Computed values

Compound, Symmetry, Method, Result
W2MoS4Te2, Cm, r2SCAN+rVV10, electron effective mass m* 0.62 m_e
MoCrIr6, P4/mmm, r2SCAN, DOS at the Fermi level 0.59 per eV per atom